DFT results

| formula | symmetry | system | functional | remark | result |
|---|---|---|---|---|---|
| Cu2MgO4 | I41/a | O vacancy | r2SCAN with HSE06 band edges | further charges may be stable | zero-phonon line for electron capture in charge state +2 1.31 eV; lattice relaxation energy for electron capture by the +2 charge state 0.19 eV; average vibrational quantum for electron capture by a centre of charge +2 44 meV; lower-bound estimate of the Huang–Rhys parameter S for electron trapping in charge state +2 4.3; classical barrier for electron capture by multiphonon emission at a center of charge +2 1.64 eV; E_em (radiative e⁻ capture, initial charge +2) 1.12 eV |
| PbBaCs2F6 | Fm-3m | - | r2SCAN meta-GGA | - | E_hull 56 meV per atom; cohesive energy E_c 4.27 eV atom⁻¹; volumetric mass density 4.97 g/cm^3; formation enthalpy with spin-orbit coupling -3.088 eV atom⁻¹ |
| AuSn4Sb2 | C2/m | - | r2SCAN+rVV10 | - | electric field gradient V_zz at Sb 7.79 ×10²¹ V/m²; asymmetry parameter η of the Sb EFG tensor 0.13; Sb quadrupolar coupling magnitude 102 MHz; highest Sb NQR frequency 30.6 MHz |
| Pu2AcRb3O9 | P-3m1 | - | HSE06 hybrid DFT | - | calculated electronic band gap 2.51 eV |
| Ir5Co | P4/mmm | - | PBEsol+DMFT | - | largest local d moment surviving at long times in the paramagnet 0.687 μ_B; largest unscreened (instantaneous) d-shell local moment 1.631 μ_B; ratio of the quasiparticle effective mass to the band mass 1.427 |
| SnTi5Si2 | I4/mcm | - | r2SCAN meta-GGA | metallic, and in good metals electrons carry most of the heat | Pugh's ductility index (B/G) 1.69; longitudinal speed of sound 6.57 km/s; shear sound velocity 3.78 km/s; mean sound speed 4.20 km/s; Debye characteristic temperature 490 K; amorphous limit of the lattice thermal conductivity 1.2 W m⁻¹ K⁻¹ |
| Sc4AsSe4 | I4/m | - | MACE-MPA-0 (machine-learned potential) | without LO-TO splitting | ω_max(Γ) 224 cm^-1 |
| Ti3Hf | Cmcm | - | r2SCAN meta-GGA | - | ΔE_f 0.03 eV atom⁻¹ |
| NbS2 | P63mc | (0001) slab | r2SCAN+rVV10 | - | E_surf 0.20 J m⁻² |
| YScPt2Sb2 | P-4m2 | - | PET-OMAD-S (machine-learned potential) | - | bulk modulus K 111 GPa |
| film of Ta2Ni(101) on Mo5Si3(100) | - | - | r2SCAN+rVV10 | - | work of separation (WoS) 5.08 J m⁻²; shortest nearest-neighbor distance across the interface 2.36 angstrom; contact potential difference 0.16 eV |
| ZrCu3Se4 | P-43m | - | r2SCAN meta-GGA | - | real permittivity ε′ at 633 nm 5.4; imaginary part of the dielectric function at 633 nm 1.5 |